Computed values

Within DFT-r2SCAN, hexagonal intermetallic Zr6NiAl2 (P-62m, No. 189) is found to have a K_0 of 109 GPa.

orthorhombic tin telluride (SnTe) (Pnma, No. 62) was studied in r2SCAN+rVV10, where its K_0 equals 26 GPa. As measured, SnTe (NaCl type, Fm-3m) has a bulk modulus of 42 GPa (mean cation polyhedral modulus, equals crystal's by symmetry).

Within DFT-r2SCAN, Ca3Cu2Ge4 (C2/m) is found to have a K_0 of 66 GPa.

Within DFT-r2SCAN, monoclinic intermetallic Y4Fe4Al (C2/m, No. 12) is found to have a K_0 of 68 GPa.